First-principles data

GGA-PBEsol predicts that Na2PbCdCl6 (R3) has a cell volume V (hexagonal axes) of 787.0 Å³ and a number of formula units Z of 3.
GGA-PBEsol predicts that In₇GaAs₆Sb₂ (Pm) has a cell volume V of 464.3 Å³ and a number of formula units Z of 1.
r2SCAN meta-GGA gives In2AlAs3 (Imm2) a cell volume V (12 atoms) of 317.1 Å³.
OFR2 predicts that Pt₂Li₃ (I4/mmm) has a cell volume V of 143.4 Å³, a number of formula units Z of 2 and a volume per atom of 14.34 Å³.